K3CeSb2Te6 (space group C2/m) was studied in r2SCAN+rVV10, where its splitting between the top valence band and the next same-spin band equals 0.69 eV and its magnitude of the VBM offset between spin channels equals 0.69 eV.
NaSr3FeO6 (sodium strontium iron oxide) (space group R-3c) was studied in r2SCAN+U, where its splitting between the top valence band and the next same-spin band equals 0.00 eV.
Within DFT-r2SCAN, Cu3Ti2Nb2O12 (copper titanium niobium oxide) (space group C2/m) is found to have a splitting between the top valence band and the next same-spin band of 0.00 eV.
Within DFT-r2SCAN, Co2MnSe4 (cobalt manganese selenide) (space group Fd-3m) is found to have a splitting between the top valence band and the next same-spin band of 0.00 eV.
C14H14MnN10 (space group P-1) was studied in r2SCAN+rVV10, where its splitting between the top valence band and the next same-spin band equals 0.15 eV.
Within DFT-r2SCAN, Li2Pb2CuB4O10 (space group C2/c) is found to have a splitting between the top valence band and the next same-spin band of 0.63 eV.
Within DFT-r2SCAN, Fr2KYbF6 (space group Fm-3m) is found to have a splitting between the top valence band and the next same-spin band of 0.00 eV and a magnitude of the VBM offset between spin channels of 0.96 eV.
RbCoBr4 (space group I41/amd) was studied in r2SCAN+U+rVV10, where its splitting between the top valence band and the next same-spin band equals 0.01 eV.
Mg2ZnMnO4 (magnesium zinc manganese oxide) (space group I-42m) was studied in r2SCAN+U, where its splitting between the top valence band and the next same-spin band equals 0.00 eV.
Within r2SCAN+U, Fe3Cr2P6TeO24 (space group R3) is found to have a splitting between the top valence band and the next same-spin band of 1.54 eV and a magnitude of the VBM offset between spin channels of 1.56 eV.
NaPu2Cl6 (sodium plutonium chloride) (space group P4_2/mnm) was studied in r2SCAN+rVV10, where its splitting between the top valence band and the next same-spin band equals 0.00 eV.
Within r2SCAN+U, CaMg14NiO16 (space group P4/mmm) is found to have a splitting between the top valence band and the next same-spin band of 0.11 eV.
LaCu3Cr4O12 (lanthanum copper chromium oxide) (space group Im-3) was studied in r2SCAN+U, where its splitting between the top valence band and the next same-spin band equals 0.00 eV.
Within DFT-r2SCAN, Y2NpN4 (yttrium neptunium nitride) (space group Pbam) is found to have a splitting between the top valence band and the next same-spin band of 0.00 eV.
usovite-type Ba2CaCuCr2F14 was studied in r2SCAN+U, where its splitting between the top valence band and the next same-spin band equals 0.00 eV and its magnitude of the VBM offset between spin channels equals 0.97 eV.
Within r2SCAN+U, MgNiSnO4 (magnesium nickel tin oxide) (space group Imma) is found to have a splitting between the top valence band and the next same-spin band of 0.30 eV.
Within r2SCAN+rVV10, KPuTe4 (potassium plutonium telluride) (space group P4/nbm) is found to have a splitting between the top valence band and the next same-spin band of 0.00 eV.
Within DFT-r2SCAN, Ba8Cr3N8 (barium chromium nitride) (space group C2/m) is found to have a splitting between the top valence band and the next same-spin band of 0.19 eV.
Within DFT-r2SCAN, Ba5Ru2O10 (barium ruthenium oxide) (space group C222_1) is found to have a splitting between the top valence band and the next same-spin band of 0.00 eV.
Within DFT-r2SCAN, Ba3Cu2Al2F16 (space group P21) is found to have a splitting between the top valence band and the next same-spin band of 0.00 eV and a magnitude of the VBM offset between spin channels of 0.10 eV.
Within DFT-r2SCAN, PdAuF5 (palladium gold fluoride) (space group C2/c) is found to have a splitting between the top valence band and the next same-spin band of 0.08 eV.
Cs2MnP4O12 (space group P2_1/c) was studied in r2SCAN+U, where its splitting between the top valence band and the next same-spin band equals 0.00 eV.
Within r2SCAN+U+rVV10, Cs2CoBr4 (cesium cobalt bromide) (space group P2_1/m) is found to have a splitting between the top valence band and the next same-spin band of 0.00 eV.
Within r2SCAN+U, Sr2CoIrO6 (strontium cobalt iridium oxide) (space group P-1) is found to have a splitting between the top valence band and the next same-spin band of 0.05 eV.
β-MnS (space group F-43m) was studied in DFT-r2SCAN, where its splitting between the top valence band and the next same-spin band equals 0.00 eV.
Within r2SCAN+U+rVV10, NaFe2Cl8 (space group C2/m) is found to have a splitting between the top valence band and the next same-spin band of 0.10 eV.
Within DFT-r2SCAN, GdNpPO (space group Pmc2_1) is found to have a splitting between the top valence band and the next same-spin band of 0.00 eV.
Within r2SCAN+U, Ba2LaCo2TaO8 (space group P2/m) is found to have a splitting between the top valence band and the next same-spin band of 0.03 eV.
K2LiNp2S6 (potassium lithium neptunium sulfide) (space group C2/m) was studied in r2SCAN+rVV10, where its splitting between the top valence band and the next same-spin band equals 0.26 eV.
Within DFT-r2SCAN, PdAlF6 (palladium aluminum fluoride) (space group P-1) is found to have a splitting between the top valence band and the next same-spin band of 0.71 eV.